DFT results

Crystal	Space group	Functional	Film's extinction coefficient k at 365 nm	Film's refractive index n at 365 nm
BaMg4Si3	P4/mmm	r²SCAN, with independent particles	3.31	3.01